Compound  Symmetry  Functional  Result
tetragonal cesium barium protactinium oxide CsBaPaO4  I4mm  PBEsol  conventional cell volume (Z = 2) 270.9 Å³
cubic platinum selenide PtSe  Fm-3m  WC  unit-cell volume 142.9 Å³; number of atoms in the cell 8
hexagonal C4 In4 Si1  P6_3mc  r2SCAN  unit cell volume 281.2 Å³; number of formula units Z 2; volume per atom 15.62 Å³
monoclinic Ge1 Hf1 N2 O1  Cc  r2SCAN  conventional cell volume 340.2 Å³; number of atoms in the cell 20